- CaAuP (Amm2): DFT-r2SCAN cell volume V (6 atoms) 126.0 Å³, volume per atom 21.01 Å³
- Hg<sub>6</sub>S<sub>4</sub>SeTe (P3m1): PET-OMat-S (machine-learned potential) cell volume V (Z = 1) 349.9 Å³, volume per atom 29.16 Å³